Computed values

CuRh in Pmma, no. 51 | PBE | conventional cell volume: 53.14 Å³ | number of formula units Z: 2
β-GaCo | AM05 | volume of the conventional unit cell: 22.83 Å³ | number of formula units Z: 1
SnPtPd₇ in Fmm2, no. 42 | SevenNet-l3i5 (machine-learned potential) | unit cell volume (36 atoms): 577.1 Å³
cubic cobalt monogermanide | SevenNet-0 (machine-learned potential) | volume of the unit cell (8 atoms): 100.6 Å³
C₅H₃ClN₂O₂ in P1, no. 1 | r2SCAN+D3(BJ) | unit cell volume: 146.1 Å³ | number of atoms in the cell: 13 | volume per atom: 11.24 Å³
AlSr₃Sb₃ in Cmce, no. 64 | r2SCAN | cell volume: 1936 Å³ | number of formula units Z: 8 | volume per atom: 34.57 Å³
TiHf2NbSi8 in Pmm2 | PW91 | volume of the unit cell: 187.9 Å³ | number of atoms in the cell: 12
Pd₃Rb₂S₄ in Fmmm, no. 69 | PBEsol | cell volume V (Z = 4): 872.4 Å³
SnPd₂Mg in Fm-3m, no. 225 | PBEsol | volume of the unit cell: 263.2 Å³ | number of formula units Z: 4
SnPSe in Immm, no. 71 | PET-OMat-S (machine-learned potential) | conventional cell volume (12 atoms): 347.7 Å³ | volume per atom: 28.97 Å³
ZrGeSi₂O₈ in C2/m, no. 12 | r2SCAN | cell volume (Z = 2): 225.3 Å³ | volume per atom: 9.387 Å³
Mg6SiO8 in Fm-3m | HSE06 | volume of the unit cell (Z = 4): 572.4 Å³ | volume per atom: 9.540 Å³
Y3SnAs4 in Pm-3m | PET-OMAD-S (machine-learned potential) | cell volume V (8 atoms): 192.2 Å³ | volume per atom: 24.02 Å³
La₃Si₆N₁₁ in P4bm, no. 100 | r2SCAN | volume of the unit cell (Z = 2): 504.4 Å³
titanium trialuminide (TiAl₃) in P-1, no. 2 | r2SCAN | unit-cell volume: 62.60 Å³ | number of formula units Z: 1 | volume per atom: 15.65 Å³
scheelite-type dysprosium vanadate | r2SCAN | unit cell volume: 281.8 Å³ | number of atoms in the cell: 24
Hf2ZrGeO8 in R3m | SevenNet-0 (machine-learned potential) | unit cell volume (hexagonal axes): 383.7 Å³ | number of atoms in the cell: 36
β-silicon nitride in P6₃/m, no. 176 | SevenNet-l3i5 (machine-learned potential) | unit cell volume (Z = 2): 148.6 Å³
Cr8InGa in P4/m | PET-OMat-S (machine-learned potential) | cell volume: 126.7 Å³ | number of formula units Z: 1
PS₂ in C2, no. 5 | HSE06+D3(BJ) | unit cell volume (Z = 8): 517.5 Å³ | volume per atom: 21.56 Å³
InGa2BN4 in R3m | PBEsol | cell volume V (hexagonal axes, 24 atoms): 263.1 Å³
TlGa8Al7As16 in I-42m | HSE06 | volume of the unit cell (Z = 2): 1492 Å³
ordered Ge₀.₂₅Si₀.₇₅O₂ in Pmmm, no. 47 | PBEsol | cell volume V: 99.04 Å³ | number of atoms in the cell: 12
GaYMgO₄ in Imma, no. 74 | PBEsol | unit cell volume: 335.9 Å³ | number of formula units Z: 4 | volume per atom: 12.00 Å³
GdSnO in P4/nmm | r2SCAN | conventional cell volume: 125.3 Å³ | number of atoms in the cell: 6
defect chalcopyrite cadmium gallium selenide | PBEsol | unit-cell volume: 353.5 Å³ | number of formula units Z: 2 | volume per atom: 25.25 Å³
SnSc₂C in R-3m, no. 166 | PBEsol | unit cell volume (hexagonal axes, Z = 3): 213.6 Å³
PdAl in P213 | r2SCAN | unit cell volume (8 atoms): 115.1 Å³ | volume per atom: 14.39 Å³
ReAgKCl₆ in P-31c, no. 163 | r2SCAN+rVV10 | unit cell volume: 495.5 Å³ | number of formula units Z: 2
Y₂EuO₄ in Fd-3m, no. 227 | PBE+U | unit cell volume (56 atoms): 944.2 Å³
SnZnMgO₄ in Imma, no. 74 | rigid-ion Morse (force field) | unit-cell volume: 321.0 Å³ | number of formula units Z: 4
MoWO₆ in P4mm, no. 99 | PBE+U | unit cell volume: 115.5 Å³ | number of formula units Z: 1 | volume per atom: 14.44 Å³